{"compound": "tetragonal Sr₂Mg₄GaSn₃", "space_group": "#115", "method": "DFT-r2SCAN", "electrons per atom (filled shells, Sn 5p)": 4.1, "band centre from the Fermi level (filled shells, Sn 5p) [eV]": -1.94}
{"compound": "CaPbZn2F8", "space_group": "I-4", "method": "DFT-r2SCAN", "electrons per atom (filled shells, Pb 6s)": 1.9, "band centre from the valence band top (filled shells, Pb 6s) [eV]": -3.99, "electrons per atom (filled shells, Pb 6p)": 0.6, "band centre from the valence band top (filled shells, Pb 6p) [eV]": -3.61, "electrons per atom (filled shells, Zn 3d)": 9.9, "band centre from the valence band top (filled shells, Zn 3d) [eV]": -3.57}
{"compound": "SrPd2SnP", "space_group": "P4/nmm", "method": "DFT-r2SCAN", "electrons per atom (filled shells, Pd 4d)": 9.3, "band centre from the Fermi level (filled shells, Pd 4d) [eV]": -3.44, "electrons per atom (filled shells, Sn 5s)": 1.4, "band centre from the Fermi level (filled shells, Sn 5s) [eV]": -7.62, "electrons per atom (filled shells, Sn 5p)": 2.9, "band centre from the Fermi level (filled shells, Sn 5p) [eV]": -3.22}
{"compound": "orthorhombic Y₄SbSe₃", "space_group": "#65", "method": "r2SCAN+rVV10", "electrons per atom (filled shells, Y 4d)": 2.2, "electrons per atom (filled shells, Sb 5s)": 1.5, "band centre from the Fermi level (filled shells, Sb 5s) [eV]": -10.17, "electrons per atom (filled shells, Sb 5p)": 3.9, "band centre from the Fermi level (filled shells, Sb 5p) [eV]": -3.12, "electrons per atom (filled shells, Se 4p)": 4.6}
{"compound": "trigonal Ag₃In₂SbSe₆", "space_group": "#164", "method": "DFT-r2SCAN", "electrons per atom (filled shells, Ag 4d)": 9.8, "band centre from the Fermi level (filled shells, Ag 4d) [eV]": -3.68, "electrons per atom (filled shells, In 5s)": 1.1, "band centre from the Fermi level (filled shells, In 5s) [eV]": -5.71, "electrons per atom (filled shells, In 5p)": 1.5, "electrons per atom (filled shells, Sb 5s)": 1.9}
{"compound": "monoclinic Ba₃NbV₂O₉", "space_group": "#8", "method": "r2SCAN+U", "electrons per atom (filled shells, Ba 5p)": 5.9, "band centre from the valence band top (filled shells, Ba 5p) [eV]": -11.53, "electrons per atom (filled shells, Nb 4d)": 2.6, "band centre from the valence band top (filled shells, Nb 4d) [eV]": -4.83, "electrons per atom (filled shells, V 3d)": 3.1, "band centre from the valence band top (filled shells, V 3d) [eV]": -2.92}
{"compound": "trigonal Ba₂Pd₄InSn", "space_group": "#164", "method": "DFT-r2SCAN", "electrons per atom (filled shells, Ba 5p)": 6.0, "band centre from the Fermi level (filled shells, Ba 5p) [eV]": -13.86, "electrons per atom (filled shells, Pd 4d)": 9.5, "band centre from the Fermi level (filled shells, Pd 4d) [eV]": -2.87, "electrons per atom (filled shells, In 5s)": 1.4, "band centre from the Fermi level (filled shells, In 5s) [eV]": -5.87}
{"compound": "Mn2FeCo", "space_group": "F-43m", "method": "DFT-r2SCAN", "electrons per atom (filled shells, Mn 3d)": 5.6, "band centre from the Fermi level (filled shells, Mn 3d) [eV]": -3.25, "electrons per atom (filled shells, Fe 3d)": 6.7, "band centre from the Fermi level (filled shells, Fe 3d) [eV]": -3.31, "electrons per atom (filled shells, Co 3d)": 7.8, "band centre from the Fermi level (filled shells, Co 3d) [eV]": -2.54}
{"compound": "hexagonal La₃AuGeSe₇", "space_group": "#173", "method": "r2SCAN+rVV10", "electrons per atom (filled shells, La 5d)": 1.8, "electrons per atom (filled shells, La 4f)": 0.2, "band centre from the valence band top (filled shells, La 4f) [eV]": -1.31, "electrons per atom (filled shells, Au 5d)": 9.5, "band centre from the valence band top (filled shells, Au 5d) [eV]": -3.50, "electrons per atom (filled shells, Ge 4s)": 1.3}
{"compound": "monoclinic Rh₃PdGe₄", "space_group": "#6", "method": "DFT-r2SCAN", "electrons per atom (filled shells, Ge 4p)": 2.6, "band centre from the Fermi level (filled shells, Ge 4p) [eV]": -3.73}
{"compound": "tetragonal Ni₃Pt", "space_group": "#139", "method": "DFT-r2SCAN", "electrons per atom (filled shells, Ni 3d)": 8.8, "band centre from the Fermi level (filled shells, Ni 3d) [eV]": -2.22, "electrons per atom (filled shells, Pt 5d)": 9.0, "band centre from the Fermi level (filled shells, Pt 5d) [eV]": -4.04}
{"compound": "trigonal Pd₄Cu₇Au", "space_group": "#164", "method": "DFT-r2SCAN", "electrons per atom (filled shells, Pd 4d)": 9.5, "band centre from the Fermi level (filled shells, Pd 4d) [eV]": -2.72, "electrons per atom (filled shells, Cu 3d)": 9.8, "band centre from the Fermi level (filled shells, Cu 3d) [eV]": -2.44, "electrons per atom (filled shells, Au 5d)": 9.7, "band centre from the Fermi level (filled shells, Au 5d) [eV]": -4.79}
{"compound": "tetragonal MgNi₁₅Al₄", "space_group": "#123", "method": "DFT-r2SCAN", "electrons per atom (filled shells, Ni 3d)": 8.9, "band centre from the Fermi level (filled shells, Ni 3d) [eV]": -2.01, "electrons per atom (filled shells, Al 3p)": 2.4, "band centre from the Fermi level (filled shells, Al 3p) [eV]": -4.34}
{"compound": "tetragonal YbRh₂Ge₂", "space_group": "#139", "method": "DFT-r2SCAN", "electrons per atom (filled shells, Yb 5d)": 1.8, "band centre from the Fermi level (filled shells, Yb 5d) [eV]": -4.31, "electrons per atom (filled shells, Yb 4f)": 13.7, "band centre from the Fermi level (filled shells, Yb 4f) [eV]": -0.34, "electrons per atom (filled shells, Rh 4d)": 8.4, "band centre from the Fermi level (filled shells, Rh 4d) [eV]": -3.10}
{"compound": "tetragonal YPd₇Si₂", "space_group": "#139", "method": "DFT-r2SCAN", "electrons per atom (filled shells, Y 4d)": 2.0, "band centre from the Fermi level (filled shells, Y 4d) [eV]": -3.01, "electrons per atom (filled shells, Pd 4d)": 9.3, "band centre from the Fermi level (filled shells, Pd 4d) [eV]": -3.45, "electrons per atom (filled shells, Si 3p)": 2.7, "band centre from the Fermi level (filled shells, Si 3p) [eV]": -4.49}
{"compound": "tetragonal YPuO₄", "space_group": "#123", "method": "r2SCAN+U", "electrons per atom (filled shells, O 2p)": 4.7, "band centre from the valence band top (filled shells, O 2p) [eV]": -2.35}